First-principles data

I41/amd Sn(100) on Fm-3m Rh2P(100), fit 3 by r2SCAN+rVV10 -> interfacial work of separation 3.61 J m⁻², shortest distance across the interface 2.60 Å, V_CPD -0.667 eV
FeNi4Pt in #65 by r²SCAN -> average Bader volume of Fe 9.7 Å^3, average Bader volume of Ni 10.9 Å^3, average Bader volume of Pt 17.0 Å^3
Mg2NbIr in F-43m, (110) surface, 4.5 Å film by r²SCAN -> electron work function 3.7 eV
Cu5Si in P-62m by r2SCAN+D3(BJ) -> DOS within ~0.2 eV of EF 0.299 states/eV per atom